Calculated properties

r2SCAN, quasi-harmonic to first order, at constant pressure, with the electrons' part, if any gives SrBaF4 (I4_1/amd) a r2SCAN-calculated heat capacity Cp at 300 K of 142.2 J/(mol K).
r2SCAN, quasi-harmonic to first order, at constant pressure, with the electrons' part, if any predicts that Al2BeO4 (Pnma) has a r2SCAN-calculated heat capacity Cp at 300 K of 105.7 J/(mol K). Measurements on it find a heat capacity of 106 J/(mol K) (chrysoberyl, 323 K).
r2SCAN, quasi-harmonic to first order, at constant pressure, with the electrons' part, if any gives Co4Fe (I4/m) a r2SCAN-calculated heat capacity Cp at 300 K of 117.5 J/(mol K).
r2SCAN, quasi-harmonic to first order, at constant pressure, with the electrons' part, if any predicts that BiBO3 (P2_1/c) has a r2SCAN-calculated heat capacity Cp at 300 K of 84.5 J/(mol K).